Computed values

cubic Bi₂Rh (#225) by PBE → cell volume V (Z = 4) 305.8 Å³
orthorhombic Nb₂TaC (#65) by PBEsol → conventional cell volume (Z = 2) 119.0 Å³
orthorhombic Cu₂BaO₃ (#65) by MACE-MPA-0 (machine-learned potential) → volume of the conventional unit cell (12 atoms) 186.5 Å³
rhombohedral Nb₆HfCl₁₈ (#148) by r²SCAN+rVV10 → unit cell volume (hexagonal axes, 75 atoms) 1834 Å³, volume per atom 24.46 Å³
NaCl-type InAs by PBEsol → volume of the unit cell (Z = 4) 180.2 Å³, volume per atom 22.53 Å³
CsTaO3 (Pm-3m) by r²SCAN → unit cell volume (5 atoms) 69.43 Å³, volume per atom 13.89 Å³
TaW3 (Cmmm) by EAM (force field) → unit cell volume (8 atoms) 130.3 Å³, volume per atom 16.29 Å³
cubic Nb₇Ge (#200) by r²SCAN → conventional cell volume (Z = 1) 141.8 Å³
bct Si (#139) by SCC-DFTB (tight binding) → cell volume 172.7 Å³, number of atoms in the cell 8
SiGe7 (Amm2) by rev-vdW-DF2 → unit cell volume 374.7 Å³, number of formula units Z 2
Th2Ge (I4/mcm) by r²SCAN → cell volume V (Z = 4) 335.6 Å³
Be2WMoN4 (Pmn21) by r²SCAN → volume of the unit cell 141.3 Å³, number of formula units Z 2